DFT results

HSE gives RbAgH2Cl4 in I222 a computed electronic band gap of 4.8 eV.